Computed values

- SrRh2Sb2 (I4/mmm): PBEsol+Gutzwiller mass enhancement by the Gutzwiller approximation 1.04, electronic heat capacity coefficient γ by the Gutzwiller approximation, per formula unit 9.1 mJ/(mol K²), root-mean-square local moment along one axis by the Gutzwiller approximation, on the most magnetic site 1.04 μB